crystal; space group; method; unit cell volume [Å³]; number of formula units Z; volume per atom [Å³]
tetragonal SnCdO₂; No. 99; rVV10; 71.73; 1; 17.93